Task: estimate the MACE-MPA-0+D3(BJ) (machine-learned potential) result for LaHI2 [R3m].
Answer: cell volume (hexagonal axes) 352.8 Å³ and number of atoms in the cell 12

Task: estimate the DFT-r2SCAN result for B2 ScCu [Pm-3m].
Answer: cell volume 34.05 Å³ and number of atoms in the cell 2

Q: What does HSE12 give for FeGa5 intermetallic [I4/mcm] (remark: doubtful)?
A: The cell volume is 409.9 Å³, the number of formula units Z is 4 and the volume per atom is 17.08 Å³.

Task: estimate the r2SCAN+rVV10 result for barium mercury sulfide (BaHgS2) [Pmc21].
Answer: cell volume 444.6 Å³ and number of formula units Z 4